DFT results

At the r2SCAN meta-GGA level, Y₄PtZn₂Al in R-3m shows a formation energy of -0.65 eV per atom.

According to r2SCAN meta-GGA, Nb₄N₅ in P-4m2 has a formation energy of -1.17 eV per atom.

According to r²SCAN+rVV10, BaCuPuSe₄ in P2₁/m has a formation energy of -1.47 eV per atom.

According to r2SCAN meta-GGA, Zr₄Fe₃Al₁₆ in P4/mmm has a formation energy of -0.38 eV per atom.